Calculated properties

At the HSE06 hybrid DFT level, substitutional Be on the Ga site paired with substitutional Mg on the Ga site in wurtzite GaN (P6$_3$mc) shows a binding energy E$_b$ (positive means attraction) for Be$_{Ga}$ (q = 0) + Mg$_{Ga}$ (q = -1) → (Be$_{Ga}$–Mg$_{Ga}$) (q = -1) of 0.08 eV and a binding energy E$_b$ (positive means attraction) for Be$_{Ga}$ (q = -1) + Mg$_{Ga}$ (q = -1) → (Be$_{Ga}$–Mg$_{Ga}$) (q = -2) of -0.45 eV.
According to PBE0, F in an interstitial position paired with H in an interstitial position in InGaZnO$_4$ (P2/m) (an ordered alloy) (remark: F_i–H_i(+2) is lower with its parts further apart; the host may rearrange around F_i–H_i(+2); F_i(+1) can rearrange into a lower defect; F_i can rearrange into a lower defect) has a binding energy E$_b$ (positive means attraction) for F$_{i}$ (q = +1) + H$_{i}$ (q = +1) → (F$_{i}$–H$_{i}$) (q = +2) of 0.03 eV.
At the HSE06 hybrid DFT level, substitutional N on the O site paired with the O vacancy in sapphire (Al$_2$O$_3$) shows a binding energy E$_b$ (positive means attraction) for N$_{O}$ (q = +2) + V$_{O}$ (q = +2) → (N$_{O}$–V$_{O}$) (q = +4) of -0.22 eV, a binding energy E$_b$ (positive means attraction) for N$_{O}$ (q = +1) + V$_{O}$ (q = +2) → (N$_{O}$–V$_{O}$) (q = +3) of 0.18 eV, a binding energy E$_b$ (positive means attraction) for N$_{O}$ (q = 0) + V$_{O}$ (q = +2) → (N$_{O}$–V$_{O}$) (q = +2) of 0.43 eV, a binding energy E$_b$ (positive means attraction) for N$_{O}$ (q = -1) + V$_{O}$ (q = +2) → (N$_{O}$–V$_{O}$) (q = +1) of 1.47 eV, a binding energy E$_b$ (positive means attraction) for N$_{O}$ (q = -1) + V$_{O}$ (q = +1) → (N$_{O}$–V$_{O}$) (q = 0) of 0.85 eV and a binding energy E$_b$ (positive means attraction) for N$_{O}$ (q = -1) + V$_{O}$ (q = 0) → (N$_{O}$–V$_{O}$) (q = -1) of 0.24 eV.
At the r2SCAN meta-GGA level, substitutional La on the Hf site paired with substitutional Zr on the Hf site in monoclinic HfO$_2$ shows a binding energy E$_b$ (positive means attraction) for La$_{Hf}$ (q = 0) + Zr$_{Hf}$ (q = 0) → (La$_{Hf}$–Zr$_{Hf}$) (q = 0) of 0.01 eV and a binding energy E$_b$ (positive means attraction) for La$_{Hf}$ (q = -1) + Zr$_{Hf}$ (q = 0) → (La$_{Hf}$–Zr$_{Hf}$) (q = -1) of 0.01 eV.
At the HSE06 hybrid DFT level, substitutional Ti on the Hf site paired with substitutional Y on the Zr site in HfZrO$_4$ (Pc) (an ordered alloy) (remark: the host may rearrange around Ti_Hf–Y_Zr(+1); the host may rearrange around Ti_Hf(+2); the host may rearrange around Y_Zr(+1)) shows a binding energy E$_b$ (positive means attraction) for Fermi level at the host's own trapped hole's level of 0.18 eV.
According to HSE06 hybrid DFT, a substitutional Al impurity paired with Co in an interstitial position in Si-I has a binding energy E$_b$ (positive means attraction) for Al$_{Si}$ (q = -1) + Co$_{i}$ (q = +1) → (Al$_{Si}$–Co$_{i}$) (q = 0) of 0.67 eV.